DFT results

ScNi4Ag in F-43m | r2SCAN | unit cell volume: 310.6 Å³ | number of formula units Z: 4
TlReCl6 in F-43m | r2SCAN | volume of the conventional unit cell: 930.2 Å³ | number of formula units Z: 4
Cs8F14H8La4Na4O in Pmm2 | r²SCAN0 | volume of the unit cell: 811.2 Å³ | number of formula units Z: 1
B12LiMgSc2Ti2 in P6mm | r2SCAN | conventional cell volume: 166.5 Å³ | number of atoms in the cell: 18
Ta6MnNi2 in I4/mcm | r2SCAN | volume of the unit cell: 564.8 Å³ | number of atoms in the cell: 36 | volume per atom: 15.69 Å³
LiRh3Ge6 in P-3m1 | r2SCAN | unit cell volume (10 atoms): 158.6 Å³
InSbSeTe2 in R-3m | rev-vdW-DF2 | cell volume V (hexagonal axes): 906.0 Å³ | number of formula units Z: 6
BaCFO3Rb in P-6m2 | PBEsol | conventional cell volume: 130.7 Å³ | number of formula units Z: 1
Mg2AlNbO6 in Fm-3m | PBEsol | conventional cell volume: 433.4 Å³ | number of formula units Z: 4 | volume per atom: 10.84 Å³
PtAgCu3 in Cm | PET-OMat-S (machine-learned potential) | unit cell volume (10 atoms): 139.5 Å³
LiS2Y in I4_1/amd | HSE06 | volume of the unit cell: 326.2 Å³ | number of atoms in the cell: 16
ordered Cd0.25Hg0.25Zn0.5Te in Pm | r2SCAN | unit cell volume (8 atoms): 252.6 Å³
InAlO2 in Pna21 | SevenNet-0 (machine-learned potential) | unit cell volume: 266.8 Å³ | number of atoms in the cell: 16 | volume per atom: 16.68 Å³
BeCdGeO3S in P1 | PBEsol | conventional cell volume: 98.38 Å³ | number of atoms in the cell: 7
cubic BAs in F-43m | MS2 | volume of the unit cell (Z = 4): 107.4 Å³
Au6HgPt3Zn2 in Cmm2 | r2SCAN | cell volume V (Z = 2): 397.9 Å³ | volume per atom: 16.58 Å³
In2LiRu in Fm-3m | vdW-DF | volume of the unit cell (Z = 4): 293.8 Å³
half-Heusler CoSbTi | MS2 | unit cell volume: 198.6 Å³ | number of atoms in the cell: 12
AsMnS in Pnma | PBE (remark: not the ground state) | volume of the unit cell (12 atoms): 251.3 Å³
MgSnAsP in I212121 | PET-OMat-S (machine-learned potential) | volume of the conventional unit cell (16 atoms): 432.3 Å³
Ag2AuPt in P4/mmm | LDA | unit-cell volume (Z = 1): 63.22 Å³ | volume per atom: 15.81 Å³
Sm2Zn17 in P6_3/mmc | r2SCAN | unit cell volume (Z = 2): 595.5 Å³ | volume per atom: 15.67 Å³
ScGa3O6 in R3 | LDA | unit cell volume (hexagonal axes): 297.5 Å³ | number of formula units Z: 3
HfAuAg2 in I4/mmm | MS-B86bl | unit-cell volume: 141.6 Å³ | number of formula units Z: 2